At the r²SCAN level, PbTi2GeO6(0001) surface (R3) shows a surface energy of 0.28 J/m².
At the r²SCAN+U+rVV10 level, orthorhombic CaVO3(110) surface (remark: perhaps lowered by a distortion) shows a surface energy of 1.26 J/m².
According to r²SCAN, the (110) surface of Cs2SnBr6 (Fm-3m) has a surface energy of 0.11 J/m².
At the r²SCAN+SOC level, Ti2NSb(10-10) surface (P63/mmc) (13.9 Å thick film) (remark: doubtful: it includes the strain energy of another functional's geometry) shows a surface energy of 1.97 J/m².